{"formula": "HfRh3B", "sg": "Pm-3m", "xc": "r²SCAN", "constant-volume heat capacity at 50 K [J/(mol K)]": 39.0, "constant-volume heat capacity at 100 K [J/(mol K)]": 74.0, "constant-volume heat capacity at 200 K [J/(mol K)]": 97.5, "constant-volume heat capacity at 298 K [J/(mol K)]": 108.0, "constant-volume heat capacity at 600 K [J/(mol K)]": 119.5, "constant-volume heat capacity at 1000 K [J/(mol K)]": 122.5}
{"formula": "MgNiGe", "sg": "Pnma", "xc": "r²SCAN", "constant-volume heat capacity at 50 K [J/(mol K)]": 16.2, "constant-volume heat capacity at 100 K [J/(mol K)]": 42.9, "constant-volume heat capacity at 200 K [J/(mol K)]": 63.6, "constant-volume heat capacity at 298 K [J/(mol K)]": 69.6, "constant-volume heat capacity at 600 K [J/(mol K)]": 73.5, "constant-volume heat capacity at 1000 K [J/(mol K)]": 74.4}
{"formula": "Rb2NaP", "sg": "P6_3/mmc", "xc": "r2SCAN+rVV10", "constant-volume heat capacity at 50 K [J/(mol K)]": 50.0, "constant-volume heat capacity at 100 K [J/(mol K)]": 80.0, "constant-volume heat capacity at 200 K [J/(mol K)]": 94.0, "constant-volume heat capacity at 298 K [J/(mol K)]": 97.2, "constant-volume heat capacity at 600 K [J/(mol K)]": 99.2, "constant-volume heat capacity at 1000 K [J/(mol K)]": 99.6}
{"formula": "GeTa2O6", "sg": "Cc", "xc": "r²SCAN", "constant-volume heat capacity at 50 K [J/(mol K)]": 27.9, "constant-volume heat capacity at 100 K [J/(mol K)]": 74.7, "constant-volume heat capacity at 200 K [J/(mol K)]": 138.6, "constant-volume heat capacity at 298 K [J/(mol K)]": 171.9, "constant-volume heat capacity at 600 K [J/(mol K)]": 207.9, "constant-volume heat capacity at 1000 K [J/(mol K)]": 217.8}
{"formula": "Y3Co2Ge4", "sg": "C2/m", "xc": "r²SCAN", "constant-volume heat capacity at 50 K [J/(mol K)]": 62.1, "constant-volume heat capacity at 100 K [J/(mol K)]": 145.8, "constant-volume heat capacity at 200 K [J/(mol K)]": 198.9, "constant-volume heat capacity at 298 K [J/(mol K)]": 212.4, "constant-volume heat capacity at 600 K [J/(mol K)]": 221.4, "constant-volume heat capacity at 1000 K [J/(mol K)]": 223.2}
{"formula": "L12 hafnium trialuminide (HfAl3)", "xc": "r²SCAN", "constant-volume heat capacity at 50 K [J/(mol K)]": 15.6, "constant-volume heat capacity at 100 K [J/(mol K)]": 46.0, "constant-volume heat capacity at 200 K [J/(mol K)]": 78.8, "constant-volume heat capacity at 298 K [J/(mol K)]": 89.2, "constant-volume heat capacity at 600 K [J/(mol K)]": 97.2, "constant-volume heat capacity at 1000 K [J/(mol K)]": 98.8}
{"formula": "GaSbO4", "sg": "Cmmm", "xc": "r²SCAN", "constant-volume heat capacity at 50 K [J/(mol K)]": 10.2, "constant-volume heat capacity at 100 K [J/(mol K)]": 37.2, "constant-volume heat capacity at 200 K [J/(mol K)]": 81.6, "constant-volume heat capacity at 298 K [J/(mol K)]": 107.4, "constant-volume heat capacity at 600 K [J/(mol K)]": 136.2, "constant-volume heat capacity at 1000 K [J/(mol K)]": 144.6}
{"formula": "rhodium(III) fluoride (RhF3)", "sg": "R-3c", "xc": "r²SCAN", "constant-volume heat capacity at 50 K [J/(mol K)]": 10.4, "constant-volume heat capacity at 100 K [J/(mol K)]": 32.0, "constant-volume heat capacity at 200 K [J/(mol K)]": 62.8, "constant-volume heat capacity at 298 K [J/(mol K)]": 78.4, "constant-volume heat capacity at 600 K [J/(mol K)]": 93.6, "constant-volume heat capacity at 1000 K [J/(mol K)]": 97.6}
{"formula": "BaNiGe", "sg": "Pnma", "xc": "r²SCAN", "constant-volume heat capacity at 50 K [J/(mol K)]": 33.3, "constant-volume heat capacity at 100 K [J/(mol K)]": 54.6, "constant-volume heat capacity at 200 K [J/(mol K)]": 68.1, "constant-volume heat capacity at 298 K [J/(mol K)]": 71.4, "constant-volume heat capacity at 600 K [J/(mol K)]": 74.1, "constant-volume heat capacity at 1000 K [J/(mol K)]": 74.4}
{"formula": "CaNbF6", "sg": "P-1", "xc": "r²SCAN", "constant-volume heat capacity at 50 K [J/(mol K)]": 51.2, "constant-volume heat capacity at 100 K [J/(mol K)]": 102.4, "constant-volume heat capacity at 200 K [J/(mol K)]": 152.8, "constant-volume heat capacity at 298 K [J/(mol K)]": 172.8, "constant-volume heat capacity at 600 K [J/(mol K)]": 192.0, "constant-volume heat capacity at 1000 K [J/(mol K)]": 196.8}
{"formula": "Ba4GaSbO8", "sg": "Cmmm", "xc": "r²SCAN", "constant-volume heat capacity at 50 K [J/(mol K)]": 67, "constant-volume heat capacity at 100 K [J/(mol K)]": 154, "constant-volume heat capacity at 200 K [J/(mol K)]": 251, "constant-volume heat capacity at 298 K [J/(mol K)]": 294, "constant-volume heat capacity at 600 K [J/(mol K)]": 333, "constant-volume heat capacity at 1000 K [J/(mol K)]": 343}
{"formula": "Hf2ZrNi4Bi4", "sg": "I-42m", "xc": "r²SCAN", "constant-volume heat capacity at 50 K [J/(mol K)]": 94, "constant-volume heat capacity at 100 K [J/(mol K)]": 190, "constant-volume heat capacity at 200 K [J/(mol K)]": 248, "constant-volume heat capacity at 298 K [J/(mol K)]": 262, "constant-volume heat capacity at 600 K [J/(mol K)]": 272, "constant-volume heat capacity at 1000 K [J/(mol K)]": 273}